First-principles data

CuScS$_{2}$ [I-42d] by PET-OMAD-S (machine-learned potential) -> cell volume V 323.5 Å³, number of atoms in the cell 16
CdAlSbTe [Pmn2$_{1}$] by HSEsol -> unit cell volume (8 atoms) 248.3 Å³
half-Heusler titanium cobalt antimonide [F-43m] by DFT (r2SCAN) -> unit cell volume 200.5 Å³, number of atoms in the cell 12, volume per atom 16.71 Å³
Nb$_{2}$BP [P6$_{3}$/mmc] by r²SCAN+SOC -> unit-cell volume (8 atoms) 113.4 Å³
vacancy-ordered double perovskite Rb2SnCl6 [Fm-3m] by MS-B86bl -> conventional cell volume (Z = 4) 1240 Å³
CaCuRuSi$_{2}$ [I-4m2] by r²SCAN-L -> cell volume 164.2 Å³, number of formula units Z 2
LaH2 [Pnma] by DFT (r2SCAN) -> volume of the conventional unit cell (Z = 4) 166.8 Å³
Ti$_{5}$NbRu$_{6}$ [Immm] by DFT-PBEsol -> unit cell volume 344.7 Å³, number of formula units Z 2, volume per atom 14.36 Å³
CuS2C2O6F6 [P-1] by r²SCAN+D3(BJ) -> volume of the unit cell (17 atoms) 212.5 Å³, volume per atom 12.50 Å³
CaOCl [C2/m] by MACE-MPA-0+D3(BJ) (machine-learned potential) -> cell volume V (Z = 4) 232.5 Å³, volume per atom 19.38 Å³
BaPd(IO$_{3}$)$_{4}$ [P1] by SCAN -> cell volume V 298.1 Å³, number of formula units Z 1
Mo$_{2}$Si$_{2}$Te$_{7}$ [C2] by r²SCAN+rVV10 -> conventional cell volume (Z = 4) 1331 Å³
Sr$_{2}$Pt$_{2}$Si [C2/c] by DFT (r2SCAN) -> conventional cell volume 461.0 Å³, number of formula units Z 4
Ir$_{3}$Al [Pm-3m] by rev-vdW-DF2 -> unit cell volume 56.88 Å³, number of formula units Z 1
Zr3Cu4Ge2 [P-62m] by SevenNet-0 (machine-learned potential) -> volume of the unit cell 145.1 Å³, number of formula units Z 1, volume per atom 16.13 Å³
Cu$_{2}$Al [Fm-3m] by BLYP -> volume of the conventional unit cell (12 atoms) 198.5 Å³